First-principles data

| Compound | Symmetry | Functional | Enthalpy of formation [eV/atom] |
|---|---|---|---|
| tetragonal LaRu2Si2B | P4/mmm | r²SCAN | -0.7 |